r²SCAN+rVV10 run on monoclinic C12H10Cl3NO3S in P2_1/m finished: abs(CQ) for S = 2.39 MHz, highest nuclear quadrupole resonance frequency of sulfur = 1.20 MHz
DFT-r2SCAN run on orthorhombic BaMgIn2Ge in Imm2 finished: abs(CQ) for Mg = 3.99 MHz, highest nuclear quadrupole resonance frequency of magnesium = 1.19 MHz, principal component of the electric field gradient at the germanium site = -11.1 ×10²¹ V/m², germanium electric field gradient (EFG) asymmetry parameter = 0.17, abs(CQ) for Ge = 52.6 MHz, highest nuclear quadrupole resonance frequency of germanium = 8.74 MHz
DFT-r2SCAN run on tetragonal CaNiRhP2 in I4/mmm finished: abs(CQ) for Ni = 6.89 MHz, highest nuclear quadrupole resonance frequency of nickel = 3.45 MHz, principal component of the electric field gradient at the rhodium site = 2.97 ×10²¹ V/m², rhodium electric field gradient (EFG) asymmetry parameter = 0.65
r²SCAN+rVV10 run on tetragonal Ga2GePo in I-42d finished: abs(CQ) for Ge = 3.91 MHz, highest nuclear quadrupole resonance frequency of germanium = 0.651 MHz, principal component of the electric field gradient at the polonium site = -6.96 ×10²¹ V/m², polonium electric field gradient (EFG) asymmetry parameter = 0.00
DFT-r2SCAN run on hexagonal SrZnSn in P6_3/mmc finished: abs(CQ) for Zn = 29.4 MHz, highest nuclear quadrupole resonance frequency of zinc = 8.83 MHz, principal component of the electric field gradient at the tin site = -4.36 ×10²¹ V/m², tin electric field gradient (EFG) asymmetry parameter = 0.00
DFT-r2SCAN run on orthorhombic Co4GeB in Pnma finished: abs(CQ) for B = 0.287 MHz, highest nuclear quadrupole resonance frequency of boron = 0.148 MHz
r²SCAN+U run on orthorhombic CaCrSi2O6 in Pbca finished: abs(CQ) for Cr = 13.8 MHz, highest nuclear quadrupole resonance frequency of chromium = 6.91 MHz
r²SCAN+U run on MgMnTaO6 in P42nm finished: abs(CQ) for Mn = 11.2 MHz, highest nuclear quadrupole resonance frequency of manganese = 3.07 MHz, principal component of the electric field gradient at the tantalum site = 14.9 ×10²¹ V/m², tantalum electric field gradient (EFG) asymmetry parameter = 0.05, abs(CQ) for Ta = 1139 MHz, highest nuclear quadrupole resonance frequency of tantalum = 244 MHz
DFT-r2SCAN run on rhombohedral ZnHfF6 in R-3 finished: abs(CQ) for Hf = 108 MHz, highest nuclear quadrupole resonance frequency of hafnium = 23.1 MHz, principal component of the electric field gradient at the fluorine site = 7.45 ×10²¹ V/m², fluorine electric field gradient (EFG) asymmetry parameter = 0.14
DFT-r2SCAN run on tetragonal CrCoPt2 in I4/mmm finished: abs(CQ) for Co = 43.5 MHz
DFT-r2SCAN run on monoclinic Li2CoCrS4 in C2/m finished: abs(CQ) for Co = 12.3 MHz, highest nuclear quadrupole resonance frequency of cobalt = 2.61 MHz, principal component of the electric field gradient at the chromium site = -0.97 ×10²¹ V/m², chromium electric field gradient (EFG) asymmetry parameter = 0.41, abs(CQ) for Cr = 3.53 MHz, highest nuclear quadrupole resonance frequency of chromium = 1.81 MHz
DFT-r2SCAN run on tetragonal La3As2O7Cl in P4_2/mnm finished: abs(CQ) for Cl = 3.37 MHz, highest nuclear quadrupole resonance frequency of chlorine = 1.72 MHz
DFT-r2SCAN run on monoclinic CuGa2Al in P2_1/m finished: abs(CQ) for Ga = 10.9 MHz, highest nuclear quadrupole resonance frequency of gallium = 5.47 MHz, principal component of the electric field gradient at the aluminum site = -2.44 ×10²¹ V/m², aluminum electric field gradient (EFG) asymmetry parameter = 0.84, abs(CQ) for Al = 8.65 MHz, highest nuclear quadrupole resonance frequency of aluminum = 2.35 MHz
DFT-r2SCAN run on Sc5Ni2Ru in I4/mcm finished: abs(CQ) for Ru = 96.5 MHz, highest nuclear quadrupole resonance frequency of ruthenium = 28.9 MHz
DFT-r2SCAN run on tetragonal VPtAl2 in P4/mmm finished: abs(CQ) for Al = 2.67 MHz, highest nuclear quadrupole resonance frequency of aluminum = 0.788 MHz
DFT-r2SCAN run on tetragonal ScHfFeNi in P4mm finished: abs(CQ) for Ni = 1.88 MHz, highest nuclear quadrupole resonance frequency of nickel = 1.02 MHz